B2 C2 Mo3 Zr1 (Amm2, No. 38) / r2SCAN meta-GGA / Zr 4d orbital occupancy per atom 2.9 / Mo 4d orbital occupancy per atom 5.0 / EF-referenced center of mass of the occupied Mo 4d partial DOS -3.62 eV / B 2p orbital occupancy per atom 2.4 / EF-referenced center of mass of the occupied B 2p partial DOS -4.94 eV / C 2p orbital occupancy per atom 3.2
strontium titanium oxide (Sr6TiO8) (Fm-3m, No. 225), titanium vacancy (VTi) / r2SCAN with HSE06 band edges / unpaired electron count at charge +1 1 / unpaired electron count at charge 0 0.00 / unpaired electron count at charge -2 2 / unpaired electron count at charge -3 1 / unpaired electron count at charge -4 0.00
intermetallic Sc3Zr (P-6m2, No. 187) / DFT (PBEsol) / electronic DOS in a window of about ±0.2 eV centered on the Fermi energy 1.845 states/eV per atom / ⟨vF⟩ 2.079 10⁵ m/s
CaScSn6 (P4/mmm) / r2SCAN meta-GGA / E_form -0.3 eV/atom